DFT results

At the DFT (PBEsol) level, ε-ZrH₂ [No. 139] (remark: doubtful) shows a Fermi-surface average of vF of 4.396 10⁵ m/s.